Simulation summary

With r²SCAN, we obtain for Hf2Mg3N6Ti (C2/m) a volume of 10.8 Å3/atom.
Calculations on pyrite-type Se2Zn (Pa-3) with r²SCAN yield a static εr of 20.9.
With GGA-PBEsol, we obtain for CRu2YZn2 (P4/mmm) a softest optical mode frequency at q = 0 (negative if unstable) of 117.9 cm^-1.
With r2SCAN+rVV10, we obtain for CeLiSr2Te4 (P2/m) a modulus of the Ce atomic spin moment with SO coupling of 1.03 μ_B.
With r2SCAN+rVV10 with HSE06 band edges, we obtain for the point defect Co_Pb in rocksalt PbTe (in the growth that favours it most) a ΔEf(q = +3) with the Fermi energy at the VBM of 2.07 eV, a ΔEf(q = +2) with the Fermi energy at the VBM of 1.61 eV, a ΔEf(q = +1) with the Fermi energy at the VBM of 1.53 eV, a ΔEf(q = 0) with the Fermi energy at the VBM of 1.10 eV, a ΔEf(q = -1) with the Fermi energy at the VBM of 1.93 eV and a ΔEf(q = -2) with the Fermi energy at the VBM of 3.22 eV.
With r²SCAN, we obtain for Al4Ru5Sn (P4/mmm) a DOS at the Fermi level of 0.67 per eV per atom.
Calculations on CuNiO2 (C2/m) (-0.5% biaxial strain in the (001) plane) with r²SCAN (remark: doubtful; without LO-TO splitting) yield a highest phonon wavenumber at q = 0 (without LO–TO splitting) of 546 cm^-1.
With r²SCAN, we obtain for the (11-21) surface of YbRhSn (P-62m) (ending in RhSn over Yb) a workfunction of 4.05 eV.
With r2SCAN+rVV10, we obtain for TlPb2NpCl8 (Pmmm) a site-projected magnetic moment of Np of 3.75 μ_B.
With r²SCAN, we obtain for GaNi15Zn4 (P4/mmm) a Ni 3d orbital occupancy per atom of 8.9, a centroid of the occupied Ni 3d PDOS (EF = 0) of -1.89 eV, a Zn 3d orbital occupancy per atom of 10, a centroid of the occupied Zn 3d PDOS (EF = 0) of -7.26 eV, a Ga 4s orbital occupancy per atom of 1.3 and a centroid of the occupied Ga 4s PDOS (EF = 0) of -7.56 eV.
Calculations on Ti3InO (Cmmm) with MACE-MPA-0 (machine-learned potential) yield a softest optical mode frequency at q = 0 (negative if unstable) of 41.28 cm^-1.
With SCAN+rVV10, we obtain for CoGe2Ni2Pt (P4mm) (remark: doubtful: a missing or small moment may come from starting with too little spin, or none) a D(E) averaged from about 0.2 eV below to about 0.2 eV above EF of 0.710 states/eV per atom.
With r²SCAN, we obtain for Ag3Cu3Zn2 (Pm) a Bader partial charge averaged over Cu sites of 0.01 e, a Bader partial charge averaged over Ag sites of -0.21 e and a Bader partial charge averaged over Zn sites of 0.30 e.
Calculations on In4Sb3Se (Pmm2) with SevenNet-l3i5 (machine-learned potential) yield a softest optical mode frequency at q = 0 (negative if unstable) of -27.60 cm^-1.
Calculations on Ga2IrLaRh (I-4m2) with r²SCAN yield a (ρλ)_max (worst transport axis) of 23.7 ×10⁻¹⁶ Ω m².
With DD-RSH-CAM, we obtain for the point defect V_I in I5Rb3Tl2 (C2/m) (site 2c at 0 0 0.5) a (0/+) defect level above the top of the valence band of 3.54 eV, a (0/+) defect level below the bottom of the conduction band of 1.27 eV, a (-/0) defect level above the top of the valence band of 3.91 eV and a (-/0) defect level below the bottom of the conduction band of 0.89 eV.